First-principles data

We ran DFT (r2SCAN) on Ti6Ge5 [Ibam] and found that its RMS atomic displacement (Ti, a axis, 298 K) is 0.069 Å, its root-mean-square displacement of titanium atoms along b at 298 K is 0.071 Å, its rms displacement of Ti along c at 298 K is 0.074 Å, its RMS atomic displacement (Ge, a axis, 298 K) is 0.066 Å, its root-mean-square displacement of germanium atoms along b at 298 K is 0.069 Å and its rms displacement of Ge along c at 298 K is 0.077 Å.
We ran r²SCAN+U on InVF4 [C2/c] and found that its RMS atomic displacement (F, a axis, 298 K) is 0.126 Å, its root-mean-square displacement of fluorine atoms along b at 298 K is 0.126 Å and its rms displacement of F along c at 298 K is 0.128 Å.
When Fe$_8$MnO$_{16}$Zn$_3$ [P-4m2] is calculated with r²SCAN+U, the rms displacement of Zn along c at 298 K is 0.074 Å, the rms displacement of Zn perpendicular to c at 298 K is 0.073 Å, the rms displacement of Mn along c at 298 K is 0.072 Å, the rms displacement of Mn perpendicular to c at 298 K is 0.072 Å, the rms displacement of Fe along c at 298 K is 0.068 Å and the rms displacement of Fe perpendicular to c at 298 K is 0.068 Å.
We ran DFT (r2SCAN) on ClNTh [P4/nmm] and found that its rms displacement of Th along c at 298 K is 0.071 Å, its rms displacement of Th perpendicular to c at 298 K is 0.064 Å, its rms displacement of N along c at 298 K is 0.088 Å, its rms displacement of N perpendicular to c at 298 K is 0.069 Å, its rms displacement of Cl along c at 298 K is 0.097 Å and its rms displacement of Cl perpendicular to c at 298 K is 0.118 Å.
When Ba$_3$GdInS$_6$ [R-3c] is calculated with r²SCAN+rVV10, the rms displacement of S along c at 298 K is 0.092 Å and the rms displacement of S perpendicular to c at 298 K is 0.100 Å.
We ran DFT (r2SCAN) on BaGa4O7 [Pmn21] and found that its RMS atomic displacement (O, a axis, 298 K) is 0.100 Å, its root-mean-square displacement of oxygen atoms along b at 298 K is 0.119 Å and its rms displacement of O along c at 298 K is 0.111 Å.
We ran DFT (r2SCAN) on Ba$_3$N$_6$Si$_2$Sr$_2$ [C2/c] and found that its RMS atomic displacement (Si, a axis, 298 K) is 0.072 Å, its root-mean-square displacement of silicon atoms along b at 298 K is 0.076 Å, its rms displacement of Si along c at 298 K is 0.069 Å, its RMS atomic displacement (N, a axis, 298 K) is 0.097 Å, its root-mean-square displacement of nitrogen atoms along b at 298 K is 0.099 Å and its rms displacement of N along c at 298 K is 0.087 Å.
When Ag$_2$BeS$_4$Sn [I-4] is calculated with DFT (r2SCAN), the rms displacement of Ag along c at 298 K is 0.175 Å, the rms displacement of Ag perpendicular to c at 298 K is 0.160 Å, the rms displacement of Be along c at 298 K is 0.114 Å, the rms displacement of Be perpendicular to c at 298 K is 0.112 Å, the rms displacement of Sn along c at 298 K is 0.102 Å and the rms displacement of Sn perpendicular to c at 298 K is 0.101 Å.
We ran r²SCAN+U on La$_2$O$_6$ScTi [P2$_1$/c] and found that its RMS atomic displacement (La, a axis, 298 K) is 0.075 Å, its root-mean-square displacement of lanthanum atoms along b at 298 K is 0.080 Å, its rms displacement of La along c at 298 K is 0.077 Å, its RMS atomic displacement (Sc, a axis, 298 K) is 0.062 Å, its root-mean-square displacement of scandium atoms along b at 298 K is 0.067 Å and its rms displacement of Sc along c at 298 K is 0.064 Å.
We ran DFT (r2SCAN) on B$_6$Ba$_2$MgO$_{12}$ [R-3] and found that its rms displacement of O along c at 298 K is 0.136 Å and its rms displacement of O perpendicular to c at 298 K is 0.081 Å.
We ran DFT (r2SCAN) on N$_2$Nd$_4$Se$_3$ [C2/c] and found that its RMS atomic displacement (Nd, a axis, 298 K) is 0.081 Å, its root-mean-square displacement of neodymium atoms along b at 298 K is 0.078 Å, its rms displacement of Nd along c at 298 K is 0.089 Å, its RMS atomic displacement (N, a axis, 298 K) is 0.084 Å, its root-mean-square displacement of nitrogen atoms along b at 298 K is 0.081 Å and its rms displacement of N along c at 298 K is 0.089 Å.
We ran DFT (r2SCAN) on BaBiIO$_2$ [Cmcm] and found that its RMS atomic displacement (O, a axis, 298 K) is 0.098 Å, its root-mean-square displacement of oxygen atoms along b at 298 K is 0.133 Å, its rms displacement of O along c at 298 K is 0.096 Å, its RMS atomic displacement (I, a axis, 298 K) is 0.133 Å, its root-mean-square displacement of iodine atoms along b at 298 K is 0.142 Å and its rms displacement of I along c at 298 K is 0.120 Å.